Formula; Symmetry; Functional; Result
Zr9Sn4C6; R-3m, No. 166; r²SCAN; "cell volume (hexagonal axes) 963.3 Å³; number of atoms in the cell 57"
KTi10O2N9; R-3m, No. 166; r²SCAN; "unit cell volume (hexagonal axes) 656.7 Å³; number of formula units Z 3"